Simulation summary

With r2SCAN+U shifted to the HSE06 gap, we obtain for FeLi4O4 in No. 2 a n (λ = 589 nm, E at 52° to a) of 2.17, a 589 nm refractive index for polarization 38° off the c-axis of 2.46 and a refractive index at 589 nm for light polarized at 14° to b of 2.93.

With r2SCAN+rVV10, we obtain for C6H12MgO14P2 in No. 2 a computed band gap of 3.71 eV.